Simulation summary

Q: What does DFT-r2SCAN give for BaPt5 (P6/mmm)?
A: The conventional cell volume is 116.2 Å³ and the number of atoms in the cell is 6.

Q: What does DFT-r2SCAN give for Sn2AuNb (P1, #1)?
A: The conventional cell volume is 1851 Å³ and the number of atoms in the cell is 80.

Task: estimate the PET-MAD-S 1.6+D3(BJ) (machine-learned potential) result for Ge2SnN4 (P2_1/m, #11).
Answer: conventional cell volume 190.8 Å³, number of atoms in the cell 14 and volume per atom 13.63 Å³

Q: What does DFT-PBEsol give for Cd5S2Te3 (R3m)?
A: The conventional cell volume (hexagonal axes) is 905.1 Å³ and the number of formula units Z is 3.